Calculated properties

According to PBEsol+DMFT, Ni4ZnAs3 in P-6m2 has a γ of 16.376 mJ/(mol K²). At the PBEsol+DMFT level, cubic ZnRh7 in Fm-3m, No. 225 shows a γ of 22.856 mJ/(mol K²).